Computed values

r2SCAN meta-GGA predicts that chalcopyrite ZnSiAs2 (space group I-42d) has a volume of the unit cell (16 atoms) of 343.4 Å³.

DFT-LDA gives 1T-HfSe2 (space group P-3m1, No. 164) a unit cell volume of 69.66 Å³, a number of formula units Z of 1 and a volume per atom of 23.22 Å³.